CsScSe2 in R-3m, temperature: 600, doping: 21 by r2SCAN's bands with HSE06's correction to the gap (without spin-orbit coupling) => computed bandgap used in the calculation (negative if the bands overlap) 2.21 eV